With HSE06, we obtain for alpha-AgGaO2 [R-3m] a unit cell volume (hexagonal axes) of 145.0 Å³ and a number of atoms in the cell of 12.